hybrid DFT (HSE06) run on BaZr(BO3)2 (R-3c), (10-14) surface, ending in O over B, O, O and BaZr, from the bulk band edges finished: surface EA = 2.00 eV
r2SCAN+rVV10 shifted to the HSE06 gap run on K3La2InS6 (C2/m) finished: photon energy at which the direct absorption coefficient reaches 1 μm⁻¹ = 3.09 eV, calculated excess of the optical onset over the energy gap = 0.15 eV, photon energy at which the direct absorption coefficient reaches 10 μm⁻¹ = 3.29 eV, direct absorption coefficient at 589 nm = 0.00 per μm, theoretical maximum power conversion efficiency of a 0.5 μm thick solar cell from direct absorption = 3.4 %
r2SCAN+rVV10 run on Pm-3m Ba3SnO(110) on R3m MoS2(0001) (remark: this method failed a lab check: work of separation) finished: W_sep = 0.679 J m-2
DFT (r2SCAN) run on orthorhombic Mo6VW5 (No. 71) finished: volume-normalised absorption cross-section of a small spherical particle in water over 400–700 nm = 9.9 μm²/μm³, volume-normalised absorption cross-section of a small spherical particle in water over 700–1350 nm = 4.4 μm²/μm³
DFT (r2SCAN) run on tetragonal Au2CaSi2 (No. 129) finished: reflection dip wavelength λ_dip = 520 nm, reflectivity at the dip wavelength = 42 %
DFT (r2SCAN) run on orthorhombic O6Pd2Ti (No. 58) finished: ΔH_f = -1.38 eV atom⁻¹
DFT (r2SCAN) run on hexagonal B2NdRu3 (No. 191) finished: reflection dip wavelength λ_dip = 520 nm, reflectivity at the dip wavelength = 42 %
r2SCAN+rVV10 run on monoclinic C2H4AgN3S2 (No. 14) finished: single-crystal elastic constant C44 = 8.5 GPa, single-crystal elastic constant C55 = 9.4 GPa, single-crystal elastic constant C66 = 13.7 GPa, single-crystal elastic constant C15 = 3.5 GPa, single-crystal elastic constant C25 = 4.4 GPa, single-crystal elastic constant C35 = 7.2 GPa